r2SCAN meta-GGA run on hexagonal BaCo₂Ga₉ in P6/mmm finished: density = 6.98 g/cm³, cohesive energy = 3.42 eV/atom, states at Fermi level = 0.139 per eV per atom
HSE06@PBE run on monoclinic ordered PbTe₀.₅S₂.₅ in C2/c finished: theoretical smallest direct gap = 1.278 eV